zinc-blende SiGe in F-43m, vacancy of Ge next to a vacancy of Si, an ordered alloy by HSE06 hybrid DFT (remark: v_Ge–v_Si(0) can rearrange into a lower defect; v_Ge–v_Si can rearrange into a lower defect; v_Ge(0) can rearrange into a lower defect) → pairing energy (neutral pair from neutral constituents, energy cost of separating the pair) 1.94 eV
sinoite (Si2N2O), complex of a silicon monovacancy and an oxygen-on-nitrogen antisite defect by HSE06 hybrid DFT (remark: O_N–v_Si can rearrange into a lower defect; v_Si can rearrange into a lower defect) → pairing energy (neutral pair from neutral constituents, energy cost of separating the pair) 5.07 eV
theta-Al2O3 in C2/m, monoclinic, complex of an aluminum monovacancy and a nitrogen dopant on an oxygen site by HSE06 hybrid DFT (remark: N_O–v_Al can rearrange into a lower defect) → pairing energy (neutral pair from neutral constituents, energy cost of separating the pair) 3.31 eV
wurtzite GaN in P63mc, As on N's site next to As on N's site by HSE06 hybrid DFT → pairing energy ((As_N-As_N)[2+] from As_N[+] + As_N[+], energy cost of separating the pair) 1.56 eV, pairing energy ((As_N-As_N)[+] from As_N[0] + As_N[+], energy cost of separating the pair) 0.82 eV, pairing energy ((As_N-As_N)[0] from As_N[0] + As_N[0], energy cost of separating the pair) -0.02 eV